When AlN (P63mc) at ambient pressure is measured, the thermal conductivity is 170 W/(m K) (packaging ceramic). When AlN (wurtzite, P63mc) at ambient pressure is measured, the thermal conductivity is 2.85 W/(cm K) (300 K, highest measured value). According to PET-MAD-S 1.6 (machine-learned potential), AlN [R3m] (at 2.5 GPa) has an average lattice thermal conductivity at 300 K of 221.9 W/m·K, an in-plane (⊥ c) lattice thermal conductivity at 300 K of 245.6 W/m·K and an average lattice thermal conductivity of the isotopically pure crystal at 300 K of 222.1 W/m·K.

At the PET-OMAD-S (machine-learned potential) level, SnGeO4 [P-421m] shows an average lattice thermal conductivity at 300 K of 20.00 W/m·K, an in-plane (⊥ c) lattice thermal conductivity at 300 K of 17.26 W/m·K, a c-axis lattice thermal conductivity at 300 K of 25.46 W/m·K and an average lattice thermal conductivity of the isotopically pure crystal at 300 K of 20.83 W/m·K.

In the lab, unstrained Ga2O3 (β, C2/m) shows a thermal conductivity of 0.2 W/(cm K). According to r²SCAN, β-Ga2O3 [C2/m] (+3% biaxial strain in the (010) plane) has an average lattice thermal conductivity at 300 K of 14.15 W/m·K and an average lattice thermal conductivity of the isotopically pure crystal at 300 K of 14.27 W/m·K.

According to r²SCAN, delafossite InCuO2 has an average lattice thermal conductivity at 300 K of 32.66 W/m·K, an in-plane (⊥ c) lattice thermal conductivity at 300 K of 29.06 W/m·K, a c-axis lattice thermal conductivity at 300 K of 39.87 W/m·K and an average lattice thermal conductivity of the isotopically pure crystal at 300 K of 33.57 W/m·K.